DFT results

ZrPd8In2 [C2/m, #12] was studied in DFT-r2SCAN, where its ⟨ε2^inter⟩ (800–2500 nm) equals 43.
BaRh2As2 [C2/c, #15] was studied in DFT-r2SCAN, where its ⟨ε2^inter⟩ (800–2500 nm) equals 28.
YSc2Au6 [C2/m, #12] was studied in DFT-r2SCAN, where its ⟨ε2^inter⟩ (800–2500 nm) equals 32.
Within DFT-r2SCAN, CaMnAs2 [P4/nmm, #129] is found to have a ⟨ε2^inter⟩ (800–2500 nm) of 7.0.